DFT results

Crystal & Space group & System & Functional & Result \\
\hline
Ti$_2$MoGe$_6$ & #21 & - & DFT (r2SCAN) & near-Fermi-level density of states (DOS, window half-width ≈ 0.2 eV) 0.311 states/eV per atom; G$_H$ 111.5 GPa; Hill-averaged Young's modulus 264.9 GPa; polycrystalline Poisson's ratio ν (Hill average) 0.188; longitudinal sound speed in the polycrystalline material 6.227 km/s; isotropic aggregate V$_S$ 3.860 km/s \\
BaPdZn$_3$ & #221 & under an applied pressure of 2 GPa & DFT-LDA & near-Fermi-level density of states (DOS, window half-width ≈ 0.2 eV) 0.550 states/eV per atom \\
CuRh$_3$ & #123 & - & DFT (r2SCAN) & near-Fermi-level density of states (DOS, window half-width ≈ 0.2 eV) 0.988 states/eV per atom; Fermi-surface average of v$_F$ 3.991 10⁵ m/s; Drude ħω_p (rms average over x, y and z) 6.551 eV; in-plane Drude plasma frequency 6.934 eV; intraband plasma energy for polarisation parallel to the c axis 5.709 eV; mean ρ$_0$ × λ over crystal directions 6.186 10⁻¹⁶ Ω m² \\
NbVMn$_2$ & #225 & - & mBEEF & near-Fermi-level density of states (DOS, window half-width ≈ 0.2 eV) 0.374 states/eV per atom \\